| Formula | Space group | Functional | Narrowing of HSE06's band gap by spin-orbit coupling [eV] |
|---|---|---|---|
| La₄Be₅B₁₁O₂₇F | P1 | HSE06 with spin-orbit coupling | 0.00 |